Computed values

Q: What does r2SCAN meta-GGA give for PrTl [Pm-3m] (remark: metallic, and in good metals electrons carry most of the heat)?
A: The electronic thermal conductivity from the Wiedemann–Franz law at 300 K is 19 W/(m·K), the K/μ is 3.07, the longitudinal wave speed cL is 2.91 km s⁻¹, the shear sound velocity is 1.39 km s⁻¹, the mean acoustic wave velocity is 1.56 km s⁻¹, the θ_Debye is 149 K and the κ_min is 0.33 W/(m·K).

Q: What does r2SCAN meta-GGA give for Ga3Al5 [Cmmm] (remark: metallic, and in good metals electrons carry most of the heat)?
A: The electronic thermal conductivity from the Wiedemann–Franz law at 300 K is 140 W/(m·K), the K/μ is 4.88, the longitudinal wave speed cL is 4.78 km s⁻¹, the shear sound velocity is 1.92 km s⁻¹, the mean acoustic wave velocity is 2.17 km s⁻¹, the θ_Debye is 255 K and the κ_min is 0.74 W/(m·K).

Q: What does r2SCAN meta-GGA give for BaZnGe3 [I4mm] (remark: metallic, and in good metals electrons carry most of the heat)?
A: The electronic thermal conductivity from the Wiedemann–Franz law at 300 K is 37 W/(m·K), the K/μ is 2.05, the longitudinal wave speed cL is 3.93 km s⁻¹, the shear sound velocity is 2.13 km s⁻¹, the mean acoustic wave velocity is 2.38 km s⁻¹, the θ_Debye is 251 K and the κ_min is 0.57 W/(m·K).

Task: estimate the r2SCAN meta-GGA result for Ni7B3 [P63mc] (remark: metallic, and in good metals electrons carry most of the heat).
Answer: electronic thermal conductivity from the Wiedemann–Franz law at 300 K 23 W/(m·K), K/μ 3.29, longitudinal wave speed cL 6.45 km s⁻¹, shear sound velocity 3.00 km s⁻¹, mean acoustic wave velocity 3.38 km s⁻¹, θ_Debye 484 K and κ_min 1.6 W/(m·K)

Task: estimate the r2SCAN meta-GGA result for ScZr2Ru4Ga [R-3m] (remark: metallic, and in good metals electrons carry most of the heat).
Answer: electronic thermal conductivity from the Wiedemann–Franz law at 300 K 51 W/(m·K), K/μ 2.42, longitudinal wave speed cL 5.66 km s⁻¹, shear sound velocity 2.92 km s⁻¹, mean acoustic wave velocity 3.27 km s⁻¹, θ_Debye 386 K and κ_min 1.0 W/(m·K)

Task: estimate the r2SCAN meta-GGA result for SrMgPt2Zn [I-4m2] (remark: metallic, and in good metals electrons carry most of the heat).
Answer: electronic thermal conductivity from the Wiedemann–Franz law at 300 K 66 W/(m·K), K/μ 2.89, longitudinal wave speed cL 3.72 km s⁻¹, shear sound velocity 1.81 km s⁻¹, mean acoustic wave velocity 2.03 km s⁻¹, θ_Debye 221 K and κ_min 0.55 W/(m·K)

Q: What does r²SCAN+rVV10 give for La5AlTe4 [I4/m] (remark: metallic, and in good metals electrons carry most of the heat)?
A: The electronic part of the thermal conductivity (WF law, r2SCAN, 300 K) is 18 W/(m·K), the K/μ is 1.92, the longitudinal wave speed cL is 3.95 km s⁻¹, the shear sound velocity is 2.19 km s⁻¹, the mean acoustic wave velocity is 2.44 km s⁻¹, the θ_Debye is 224 K and the κ_min is 0.44 W/(m·K).

Task: estimate the r2SCAN meta-GGA result for Pd2CuAl3 [P-3m1] (remark: metallic, and in good metals electrons carry most of the heat).
Answer: electronic thermal conductivity from the Wiedemann–Franz law at 300 K 100 W/(m·K), K/μ 2.66, longitudinal wave speed cL 5.80 km s⁻¹, shear sound velocity 2.90 km s⁻¹, mean acoustic wave velocity 3.26 km s⁻¹, θ_Debye 404 K and κ_min 1.1 W/(m·K)

Task: estimate the r2SCAN meta-GGA result for Sc2CuGa3 [P3m1] (remark: metallic, and in good metals electrons carry most of the heat).
Answer: electronic thermal conductivity from the Wiedemann–Franz law at 300 K 34 W/(m·K), K/μ 1.35, longitudinal wave speed cL 5.66 km s⁻¹, shear sound velocity 3.45 km s⁻¹, mean acoustic wave velocity 3.81 km s⁻¹, θ_Debye 440 K and κ_min 1.1 W/(m·K)

Task: estimate the r2SCAN meta-GGA result for Sc2PdCuGa4 [Amm2] (remark: metallic, and in good metals electrons carry most of the heat).
Answer: electronic thermal conductivity from the Wiedemann–Franz law at 300 K 26 W/(m·K), K/μ 1.74, longitudinal wave speed cL 5.39 km s⁻¹, shear sound velocity 3.08 km s⁻¹, mean acoustic wave velocity 3.42 km s⁻¹, θ_Debye 401 K and κ_min 1.0 W/(m·K)

Task: estimate the r2SCAN meta-GGA result for CaIn [I4/mmm] (remark: metallic, and in good metals electrons carry most of the heat).
Answer: electronic thermal conductivity from the Wiedemann–Franz law at 300 K 29 W/(m·K), K/μ 1.59, longitudinal wave speed cL 3.91 km s⁻¹, shear sound velocity 2.29 km s⁻¹, mean acoustic wave velocity 2.54 km s⁻¹, θ_Debye 248 K and κ_min 0.51 W/(m·K)

Q: What does r2SCAN meta-GGA give for MgTaPd6 [P4/mmm] (remark: metallic, and in good metals electrons carry most of the heat)?
A: The electronic thermal conductivity from the Wiedemann–Franz law at 300 K is 53 W/(m·K), the K/μ is 2.20, the longitudinal wave speed cL is 5.00 km s⁻¹, the shear sound velocity is 2.66 km s⁻¹, the mean acoustic wave velocity is 2.97 km s⁻¹, the θ_Debye is 358 K and the κ_min is 0.94 W/(m·K).